Computed values

Bi₃SbS₆ (P2₁/m) / r²SCAN+rVV10 / shear modulus: 17 GPa / Young's modulus: 44 GPa
VKO₃ (Pbcm) / r2SCAN meta-GGA / shear modulus: 11.4 GPa / Young's modulus: 30.6 GPa / Poisson ratio: 0.34 / density: 2.93 g/cm³ / hydrostatic bulk modulus: 31.9 GPa / universal anisotropy index: 12; vs experimental value: density 2.848 g/cm³ (orthorhombic, calculated from measured cell, X-ray density), bulk modulus 84.7 GPa (single crystal, linear P-V fit, diamond-anvil single-crystal XRD)